{"formula": "C10H11BrN4", "sg": "No. 2", "xc": "r2SCAN+rVV10", "shear modulus [GPa]": 4.6, "Young's modulus of elasticity [GPa]": 12.3, "Poisson's ratio σ": 0.34, "density ρ [g/cm³]": 1.69, "bulk modulus [GPa]": 12.0, "universal anisotropy": 2.9}
{"formula": "C2CsN5", "sg": "No. 15", "xc": "DFT-r2SCAN", "shear modulus [GPa]": 6.3, "Young's modulus of elasticity [GPa]": 16.6, "Poisson's ratio σ": 0.31, "density ρ [g/cm³]": 2.72, "bulk modulus [GPa]": 13.4, "universal anisotropy": 2.3}
{"formula": "Ga2Te3", "sg": "No. 9", "xc": "r2SCAN+rVV10", "shear modulus [GPa]": 20, "Young's modulus of elasticity [GPa]": 49}
{"formula": "PSiSn", "sg": "No. 63", "xc": "r2SCAN+rVV10", "shear modulus [GPa]": 29.0, "Young's modulus of elasticity [GPa]": 74.7, "Poisson's ratio σ": 0.29, "density ρ [g/cm³]": 4.33, "bulk modulus [GPa]": 56.9, "universal anisotropy": 2.3}
{"formula": "stannite BeCu2S4Sn", "xc": "r2SCAN+rVV10", "shear modulus [GPa]": 37, "Young's modulus of elasticity [GPa]": 97}
{"formula": "Hf3In3Mn2", "sg": "No. 189", "xc": "DFT-r2SCAN", "shear modulus [GPa]": 49.1, "Young's modulus of elasticity [GPa]": 125, "Poisson's ratio σ": 0.28, "density ρ [g/cm³]": 10.4, "bulk modulus [GPa]": 91.5, "universal anisotropy": 2.0}
{"formula": "AlAsGa2Se3", "sg": "No. 8", "xc": "DFT-r2SCAN", "shear modulus [GPa]": 28, "Young's modulus of elasticity [GPa]": 69}
{"formula": "Al4C3OTi8", "sg": "No. 164", "xc": "DFT-r2SCAN", "shear modulus [GPa]": 119, "Young's modulus of elasticity [GPa]": 282}
{"formula": "Ba2NiZn", "sg": "No. 38", "xc": "DFT-r2SCAN", "shear modulus [GPa]": 8, "Young's modulus of elasticity [GPa]": 18}
{"formula": "CsCl-type RuSi", "sg": "No. 221", "xc": "DFT-PBEsol", "shear modulus [GPa]": 122, "Young's modulus of elasticity [GPa]": 320}
{"formula": "H6N6OsV2", "sg": "No. 193", "xc": "r2SCAN+rVV10", "shear modulus [GPa]": 65, "Young's modulus of elasticity [GPa]": 156}
{"formula": "Co2TiZn", "sg": "No. 225", "xc": "DFT-r2SCAN", "shear modulus [GPa]": 86.8, "Young's modulus of elasticity [GPa]": 218, "Poisson's ratio σ": 0.25, "density ρ [g/cm³]": 7.86, "bulk modulus [GPa]": 147, "universal anisotropy": 0.49}
{"formula": "O15Rh5Sr6", "sg": "No. 155", "xc": "DFT-r2SCAN", "shear modulus [GPa]": 45.9, "Young's modulus of elasticity [GPa]": 119, "Poisson's ratio σ": 0.30, "density ρ [g/cm³]": 6.03, "bulk modulus [GPa]": 96.6, "universal anisotropy": 0.30}
{"formula": "rhombohedral CuLaO3", "xc": "DFT-r2SCAN", "shear modulus [GPa]": 69, "Young's modulus of elasticity [GPa]": 183}
{"formula": "B4Ru5Y2", "sg": "No. 69", "xc": "DFT-r2SCAN", "shear modulus [GPa]": 75.4, "Young's modulus of elasticity [GPa]": 201, "Poisson's ratio σ": 0.33, "density ρ [g/cm³]": 8.04, "bulk modulus [GPa]": 197, "universal anisotropy": 0.48}
{"formula": "CuSn2Y", "sg": "No. 129", "xc": "DFT-r2SCAN", "shear modulus [GPa]": 38, "Young's modulus of elasticity [GPa]": 96}
{"formula": "CaRh3SiSn", "sg": "No. 187", "xc": "DFT-r2SCAN", "shear modulus [GPa]": 62.0, "Young's modulus of elasticity [GPa]": 162, "Poisson's ratio σ": 0.31, "density ρ [g/cm³]": 7.59, "bulk modulus [GPa]": 133, "universal anisotropy": 0.28}
{"formula": "YAu4Zn2", "sg": "I4/mmm", "xc": "DFT-r2SCAN", "shear modulus [GPa]": 24.8, "Young's modulus of elasticity [GPa]": 69.9, "Poisson's ratio σ": 0.41, "density ρ [g/cm³]": 13.2, "bulk modulus [GPa]": 125, "universal anisotropy": 1.5}
{"formula": "Ti4O3N", "sg": "Pm-3m", "xc": "DFT-r2SCAN", "shear modulus [GPa]": 111, "Young's modulus of elasticity [GPa]": 287}
{"formula": "Co2CuY", "sg": "No. 160", "xc": "DFT-r2SCAN", "shear modulus [GPa]": 41.8, "Young's modulus of elasticity [GPa]": 111, "Poisson's ratio σ": 0.33, "density ρ [g/cm³]": 6.82, "bulk modulus [GPa]": 103, "universal anisotropy": 1.7}
{"formula": "AuBr3Rb", "sg": "No. 12", "xc": "r2SCAN+rVV10", "shear modulus [GPa]": 5.9, "Young's modulus of elasticity [GPa]": 16.1, "Poisson's ratio σ": 0.35, "density ρ [g/cm³]": 5.35, "bulk modulus [GPa]": 17.8, "universal anisotropy": 4.1}
{"formula": "PdSc2Zn", "sg": "No. 123", "xc": "DFT-r2SCAN", "shear modulus [GPa]": 44.7, "Young's modulus of elasticity [GPa]": 117, "Poisson's ratio σ": 0.31, "density ρ [g/cm³]": 5.99, "bulk modulus [GPa]": 101, "universal anisotropy": 0.49}
{"formula": "Zn4CoMnGe3Te9", "sg": "Cm", "xc": "DFT-r2SCAN", "shear modulus [GPa]": 22, "Young's modulus of elasticity [GPa]": 56}
{"formula": "AlF7MgNa2 weberite", "xc": "DFT-r2SCAN", "shear modulus [GPa]": 45.2, "Young's modulus of elasticity [GPa]": 112, "Poisson's ratio σ": 0.24, "density ρ [g/cm³]": 2.99, "bulk modulus [GPa]": 71.2, "universal anisotropy": 0.12, "lab value": "density = 2.97 g/cm³ (weberite, calculated from unit cell, X-ray cell)"}